Calculated properties

NaZn2GaO4 (I-42m), -1% biaxial strain in the (110) plane
functional: DFT (PBEsol)
lowest zone-center optical phonon frequency (negative if imaginary): 137.8 1/cm
mean electronic dielectric constant ε∞: 4.035
orientationally averaged refractive index in the long-wavelength limit: 2.009

SrPtTe (I41md), on the lattice of BaPtTe
functional: DFT (PBEsol)
lowest zone-center optical phonon frequency (negative if imaginary): 26.45 1/cm